Calculated properties

When Pd2CaKH6 (Fm-3m) is calculated with GGA-PBEsol, the magnetic moment is 0.00 μB per formula unit.
We ran GGA-PBE on BeMgRb2F6 (Fm-3m) and found that its total magnetic moment is 0.00 μB per formula unit.